Simulation summary

ordered Hg0.5Cd0.5TiO3 (R3, #146) was studied in r2SCAN, where its electron self-trapping energy equals 0.19 eV and its depth of the self-trapped electron's level equals 1.37 eV.
Within r2SCAN, GeSiO4 (P3121) is found to have an electron self-trapping energy of 0.34 eV, a depth of the self-trapped electron's level of 2.70 eV and a self-trapping energy of an electron on a metal or metalloid of 0.34 eV.